Simulation summary

compound  symmetry  functional  result
CoFeCm2O6  P2_1/c  r2SCAN+U  unit cell volume 226.4 Å³; number of atoms in the cell 20
Nb2RhPt  P4/mmm  r2SCAN  conventional cell volume (Z = 1) 63.52 Å³
Mo2Ac5O12  C2/m  r2SCAN+U  unit cell volume 644.1 Å³; number of atoms in the cell 38
VNb2SiC  Cmcm  r2SCAN  cell volume 271.2 Å³; number of atoms in the cell 20
Sr3In2P4O16  P2_1/c  HSE06  unit cell volume (50 atoms) 689.0 Å³
Pd3Nb2  Immm  HSEsol  unit-cell volume 153.4 Å³; number of atoms in the cell 10; volume per atom 15.34 Å³
FeTcTi2  Fm-3m  r2SCAN  volume of the conventional unit cell (Z = 4) 223.0 Å³; volume per atom 13.94 Å³
V3SbF12  Im-3m  PBE+U  conventional cell volume (Z = 2) 537.9 Å³